1. Ta in Im-3m: PBEsol electron MFP at 300 K 3.700 nm
2. fluorite-type Ga₂Pt in Fm-3m, at the lattice parameters of AuGa₂: PBEsol electron MFP at 300 K 5.599 nm
3. NaAu in Fd-3m: PBEsol electron MFP at 300 K 10.01 nm